r2SCAN+rVV10 predicts that IrNb3S8 in C2/m has a maximum ρλ over the transport axes of 170 ×10⁻¹⁶ Ω m². r²SCAN gives Sc4Ga3Sn in No. 25 a maximum ρλ over the transport axes of 25.6 ×10⁻¹⁶ Ω m². r²SCAN predicts that LuTc4Ge2 in No. 65 has a maximum ρλ over the transport axes of 33.7 ×10⁻¹⁶ Ω m². r²SCAN gives La2Ni6Al in P-3m1 a maximum ρλ over the transport axes of 24.0 ×10⁻¹⁶ Ω m². r²SCAN gives La3InGe in Fmmm a maximum ρλ over the transport axes of 47.3 ×10⁻¹⁶ Ω m² and a transport spin polarization of 3 %. r²SCAN gives Pd12Pt3In in No. 123 a maximum ρλ over the transport axes of 14.4 ×10⁻¹⁶ Ω m² and a transport spin polarization of 19 %. r²SCAN predicts that YbAg2Se2 in No. 164 has a maximum ρλ over the transport axes of 286 ×10⁻¹⁶ Ω m². r²SCAN gives Pd6AuBi3 in C2/m a maximum ρλ over the transport axes of 20.6 ×10⁻¹⁶ Ω m². r²SCAN predicts that La2Fe2Ga2C in No. 12 has a maximum ρλ over the transport axes of 316 ×10⁻¹⁶ Ω m². r²SCAN gives YRh2Ge in I4/mmm a maximum ρλ over the transport axes of 64.0 ×10⁻¹⁶ Ω m². r²SCAN gives HfFeZn2 in No. 63 a maximum ρλ over the transport axes of 15.7 ×10⁻¹⁶ Ω m² and a transport spin polarization of 46 %. r²SCAN gives Pt6Cu5P in No. 12 a maximum ρλ over the transport axes of 15.7 ×10⁻¹⁶ Ω m². r²SCAN gives MoNi6Sb in No. 25 a maximum ρλ over the transport axes of 19.2 ×10⁻¹⁶ Ω m². r2SCAN+rVV10 predicts that K3CePa3Se8 in No. 166 has a maximum ρλ over the transport axes of 136 ×10⁻¹⁶ Ω m² and a transport spin polarization of 100 %. r2SCAN+rVV10 predicts that CoInSn2Te in No. 123 has a maximum ρλ over the transport axes of 110 ×10⁻¹⁶ Ω m². r²SCAN gives CaNiRuGe2 in No. 119 a maximum ρλ over the transport axes of 19.8 ×10⁻¹⁶ Ω m².